DFT results

Within r2SCAN+U, Li2V3SbO8 (R-3m, #166) is found to have a shortest V–O bond length of 1.99 Å, a shortest Li–O bond length of 2.00 Å and a shortest Sb–O bond length of 2.00 Å.

RbLiSb2Se4 (Cmcm, #63) was studied in r2SCAN+rVV10, where its shortest Li–Se bond length equals 2.43 Å, its shortest Sb–Se bond length equals 2.85 Å and its shortest Rb–Se bond length equals 3.32 Å.